First-principles data

r2SCAN with HSE06 band edges run on niobium pentoxide (Nb₂O₅) [P1], point defect C_O, Wyck. 1a, frac. coords. 0.44 0.32 0.56 finished: trap level Et − Ev (+1/+2) = 1.29 eV, trap depth Ec − Et (+1/+2) = 1.76 eV, trap level Et − Ev (-2/-1) = 1.76 eV, trap depth Ec − Et (-2/-1) = 1.29 eV
HSE06 hybrid DFT run on monoclinic hafnium oxide, Ba_Hf–W_Hf complex (remark: the host may rearrange around Ba_Hf–W_Hf(+2)) finished: trap level Et − Ev (+1/+2) = 0.53 eV, trap depth Ec − Et (+1/+2) = 5.16 eV
DD-RSH-CAM run on Ag₂In₂Te₃S [C2], point defect V_S (remark: further charges may be stable) finished: trap level Et − Ev (0/+2) = 0.18 eV, trap depth Ec − Et (0/+2) = 1.14 eV, trap level Et − Ev (-1/0) = 1.14 eV, trap depth Ec − Et (-1/0) = 0.18 eV
HSE06 hybrid DFT run on BaAuSF [Cmme], K on Ba's site finished: trap level Et − Ev (-1/0) = 0.05 eV, trap depth Ec − Et (-1/0) = 2.31 eV
r2SCAN+rVV10 with HSE06 band edges run on CdSnAsP [I212121], O on As's site (remark: further charges may be stable) finished: trap level Et − Ev (-1/+1) = 0.59 eV, trap depth Ec − Et (-1/+1) = 0.15 eV
DD-RSH-CAM run on strontium disulfide (SrS₂) [I4/mcm], point defect P_S (remark: further charges may be stable) finished: trap level Et − Ev (0/+1) = 0.34 eV, trap depth Ec − Et (0/+1) = 2.66 eV, trap level Et − Ev (-1/0) = 0.97 eV, trap depth Ec − Et (-1/0) = 2.03 eV
r2SCAN with HSE06 band edges run on M-holmium tantalate, point defect Hᵢ (remark: 4f levels left out) finished: trap level Et − Ev (-1/+1) = 4.04 eV, trap depth Ec − Et (-1/+1) = 1.68 eV
r2SCAN with HSE06 band edges run on Ba3(VO)2(PO4)4 [P-1], interstitial V (remark: further charges may be stable) finished: trap level Et − Ev (+4/+5) = 0.88 eV, trap depth Ec − Et (+4/+5) = 2.34 eV, trap level Et − Ev (+3/+4) = 1.31 eV, trap depth Ec − Et (+3/+4) = 1.91 eV, trap level Et − Ev (+2/+3) = 1.78 eV, trap depth Ec − Et (+2/+3) = 1.44 eV
HSE06 hybrid DFT run on aragonite-type praseodymium borate, point defect Prᵢ (remark: 4f levels left out) finished: trap level Et − Ev (-3/-2) = 5.90 eV, trap depth Ec − Et (-3/-2) = 0.44 eV
HSE06 hybrid DFT run on P₄ON₆ [Pnnm], point defect C_N, Wyckoff site 4g, x = 0.1, y = 0.14, z = 0 finished: trap level Et − Ev (-1/0) = 2.04 eV, trap depth Ec − Et (-1/0) = 3.98 eV
HSE06 hybrid DFT run on Ag2InAlSe4 [I-4], erbium at the silver position, crystallographic site 2a located at 0, 0, 0 (remark: further charges may be stable; 4f levels left out) finished: trap level Et − Ev (+1/+2) = 1.52 eV, trap depth Ec − Et (+1/+2) = 0.08 eV, trap level Et − Ev (0/+1) = 1.54 eV, trap depth Ec − Et (0/+1) = 0.07 eV
r2SCAN meta-GGA run on boron nitride (BN) [F4̄3m], C_B–C_B complex finished: trap level Et − Ev (+1/+2) = 3.24 eV, trap level Et − Ev (0/+1) = 3.49 eV